DFT results

## Cs2NbI4Br2 (No. 139)
r2SCAN+rVV10 results
total magnetic moment per atom: 0.00 Bohr magnetons per atom

## AmI2·2H2O (No. 15)
r²SCAN results
total magnetic moment per atom: 0.78 Bohr magnetons per atom